Computed values

* BaSiO3 in P212121: r2SCAN largest Ba–ligand distance in the first coordination shell 3.037 angstrom